compound	space group	system	theory	result
Ir5GaAl4	P4/mmm	-	PET-MAD-S 1.6 (machine-learned potential)	formation energy -0.92 eV/atom
Nb3BiTe3	P6_3/m, #176	-	HSE06	computed SOC-corrected band gap 0.00 eV
Ca2Sc2O5	C2/m	-	r²SCAN	formation energy -3.54 eV/atom
Sc4GeTe4	C2/m, #12	-	r2SCAN+rVV10	modulus of rigidity (G) 36.0 GPa; Young's modulus (Y) 87.5 GPa; lateral contraction ratio ν 0.22; volumetric mass density 5.30 g/cm3; bulk modulus −V(∂P/∂V) 51.1 GPa; universal anisotropy index A^U 0.30
Al4BaS7	Pmn2_1, #31	evaluated at temperature T = 300 K	r²SCAN	frequency ω at which the normalized cumulative κ_L of 100 nm grains reaches 50% 136 cm^-1; frequency ω at which the normalized cumulative κ_L of 100 nm grains reaches 90% 413 cm^-1
pyrophanite (MnTiO3)	R-3	at 600 K	r2SCAN+U	lattice thermal conductivity along the a axis within a single 100 nm grain 3.6 W/m-K; lattice thermal conductivity along the b axis within a single 100 nm grain 3.6 W/m-K; intragranular κ_lat along the c axis (grain size 100 nm) 2.9 W/m-K
Sc6Sb2AsSe3	C2/m, #12	-	r²SCAN	ω_p 3.29 eV; √⟨v_F²⟩ 4.63 ×10⁵ m/s; figure of merit ρ_0λ 22.3 ×10⁻¹⁶ Ω m²; lowest free-carrier plasma energy 2.90 eV; maximum plasma energy ħω_p 3.49 eV; ρλ product along the best axis 19.9 ×10⁻¹⁶ Ω m²
CaAl2SiO8H4	I4_1/a, #88	-	r²SCAN	computed minimum direct energy gap 5.60 eV